At the r2SCAN, harmonic level, monoclinic V8WGe (P2/m) shows a ratio of the frequencies just above and just below the lowest phonon gap in r2SCAN (1 for a gapless spectrum) of 1, a vibrational zero-point energy at the r²SCAN level of 38.7 meV per atom and a S_vib(298 K, r2SCAN) of 276 J/(mol K). At the r2SCAN+rVV10 level, GaCr3VTe8 (R3m) shows an isochoric heat capacity CV at T = 50 K of 129 J/(mol K), an isochoric heat capacity CV at T = 100 K of 233 J/(mol K), an isochoric heat capacity CV at T = 200 K of 295 J/(mol K), an isochoric heat capacity CV at T = 298 K of 311 J/(mol K), an isochoric heat capacity CV at T = 600 K of 321 J/(mol K) and an isochoric heat capacity CV at T = 1000 K of 322 J/(mol K). At the DFT (r2SCAN) level, orthorhombic Fe3Ni4Pt4 (Immm) shows an energy above the convex hull of 55 meV per atom, a cohesion energy of 5.25 eV atom⁻¹, a DOS(EF) of 0.74 per eV per atom, a band-structure Sommerfeld coefficient γ_band of 19.2 mJ/(mol K²), a crystal density of 13.86 g/cm^3 and a formation energy with SOC of -0.211 eV atom⁻¹. At the r2SCAN+rVV10 level, CaSn5Te6 (C2/m) shows a S_vib(50 K) of 130 J/(mol K), a S_vib(100 K) of 289 J/(mol K), a S_vib(200 K) of 481 J/(mol K), a S_vib(298 K) of 599 J/(mol K), a S_vib(600 K) of 805 J/(mol K) and a S_vib(1000 K) of 959 J/(mol K). According to PBEsol+DMFT, tetragonal FePdAl2(110) (P4/mmm) (8.3 Å thin film) has a Sommerfeld coefficient γ of 15.728 mJ/(mol K²). At the DFT (r2SCAN) level, CaLaO(BO3) (Pnma) shows a S_vib(50 K) of 9.1 J/(mol K), a S_vib(100 K) of 36.4 J/(mol K), a S_vib(200 K) of 93.1 J/(mol K), a S_vib(298 K) of 138.6 J/(mol K), a S_vib(600 K) of 238.0 J/(mol K) and a S_vib(1000 K) of 320.6 J/(mol K). According to DFT (r2SCAN), hexagonal BaGaAsO (P6_3mc) has an isochoric heat capacity CV at T = 50 K of 30.0 J/(mol K), an isochoric heat capacity CV at T = 100 K of 58.4 J/(mol K), an isochoric heat capacity CV at T = 200 K of 82.0 J/(mol K), an isochoric heat capacity CV at T = 298 K of 90.0 J/(mol K), an isochoric heat capacity CV at T = 600 K of 97.2 J/(mol K) and an isochoric heat capacity CV at T = 1000 K of 98.8 J/(mol K). According to DFT (r2SCAN), orthorhombic Y3PdCu3 (Imm2) has an energy above the convex hull of 58 meV per atom, a cohesion energy of 4.41 eV atom⁻¹, a DOS(EF) of 0.71 per eV per atom, a band-structure Sommerfeld coefficient γ_band of 11.69 mJ/(mol K²) and a crystal density of 6.45 g/cm^3. According to DFT (r2SCAN), CoNi5 (C2/m) has an energy above the convex hull of 9 meV per atom, a cohesion energy of 4.67 eV atom⁻¹, a DOS(EF) of 0.98 per eV per atom, a band-structure Sommerfeld coefficient γ_band of 13.86 mJ/(mol K²) and a crystal density of 9.25 g/cm^3. At the PBEsol+DMFT level, NiCu (P63/mmc) shows a Sommerfeld coefficient γ of 8.326 mJ/(mol K²). According to DFT (r2SCAN), orthorhombic LaCuHf2N4 (Cmcm) has an isochoric heat capacity CV at T = 50 K of 34.4 J/(mol K), an isochoric heat capacity CV at T = 100 K of 79.2 J/(mol K), an isochoric heat capacity CV at T = 200 K of 133.6 J/(mol K), an isochoric heat capacity CV at T = 298 K of 160.8 J/(mol K), an isochoric heat capacity CV at T = 600 K of 188.0 J/(mol K) and an isochoric heat capacity CV at T = 1000 K of 195.2 J/(mol K). According to DFT (r2SCAN), Sr2NiRh3As4 (P-4m2) has an energy above the convex hull of 69 meV per atom, a cohesion energy of 4.39 eV atom⁻¹, a DOS(EF) of 0.61 per eV per atom, a band-structure Sommerfeld coefficient γ_band of 14.3 mJ/(mol K²) and a crystal density of 7.52 g/cm^3.